| crystal | space group | method | cell volume V (Z = 2) [Å³] |
|---|---|---|---|
| hexagonal BaNbS3 | P6_3/mmc, #194 | DFT-PBEsol | 223.7 |